DFT results

Mn3C in Pnma by DFT-r2SCAN → total magnetic moment 2.7 μB per formula unit
CuSrSi2O6 in No. 2 by r2SCAN+rVV10 → total magnetic moment 0.00 μB per formula unit